bilayer with SnS on top of WSi2N4
functional: r2SCAN+rVV10
binding energy: 17.8 meV/Å²
spacing: 3.42 Å
interface dipole: 0.226 eV

In2CrTiF8 (space group P-1)
functional: r2SCAN+U+rVV10
mean electron effective mass: 3.90 electron masses

MnCu2Ga (space group P4/mmm)
functional: rSCAN
remark: not the ground state
net magnetic moment: 0.92 μB per atom

Li5Cr2V5O12 (space group P1)
functional: r2SCAN+U
mean Bader charge (Li): 0.90 e
mean Bader charge (Cr): 1.81 e
mean Bader charge (V): 1.75 e
mean Bader charge (O): -1.41 e

CaAg6Sn2 (space group P4/mmm)
functional: r2SCAN-L
formation energy: -0.12 eV per atom

ordered In0.2Al0.8Sb (space group Imm2), ε_biax = +1.5% in the (001) plane
functional: r2SCAN meta-GGA
energy relative to the unstrained cell: 3.443 meV/atom
mean in-plane stress, positive in tension: 1.185 GPa

RbPO3 (rubidium metaphosphate) (space group Pnma)
functional: r2SCAN meta-GGA
mean Bader basin volume (Rb): 27.4 Å³
mean Bader basin volume (P): 3.0 Å³
mean Bader basin volume (O): 18.3 Å³

ZnRh2O4 (space group Fd-3m), Li on Zn's site, in the growth that favours it most
functional: r2SCAN with HSE06 band edges
remark: further charges may be stable
formation energy with Fermi level at valence band top (charge -1): 1.16 eV

Rb2Ag2ThTe4 (space group C2/m)
functional: r2SCAN+rVV10
electrons per atom (filled shells, Rb 4p): 6.0
band centre from the valence band top (filled shells, Rb 4p): -11.61 eV
electrons per atom (filled shells, Ag 4d): 9.9
band centre from the valence band top (filled shells, Ag 4d): -4.11 eV
electrons per atom (filled shells, Th 6d): 2.4
electrons per atom (filled shells, Th 5f): 0.6

YPdAg (space group Cmcm)
functional: r2SCAN meta-GGA
interband ε2 (0.5 eV): 93
interband ε2 (0.75 eV): 59
interband ε2 (1 eV): 31
interband ε2 (1.25 eV): 20
interband ε2 (1.5 eV): 15
interband ε2 (2 eV): 9.0

ScIn2S4Br (space group C2/m), lattice fixed to that of ScBi2S4Br
functional: r2SCAN meta-GGA
lowest optical phonon at the zone centre (negative if imaginary): -121.2 cm⁻¹

SrGa2Se4 (strontium selenogallate) (space group Cccm), temp. 300 K
functional: r2SCAN+rVV10
lattice thermal conductivity: 2.7 W/(m K)
isotopically pure lattice thermal conductivity: 2.8 W/(m K)
lattice thermal conductivity in 100 nm grains: 1.9 W/(m K)
lattice thermal diffusivity: 1.8 mm²/s
isochoric heat capacity: 1.48 MJ/(m³ K)
heat capacity weighted anharmonic linewidth percent of frequency: 1.4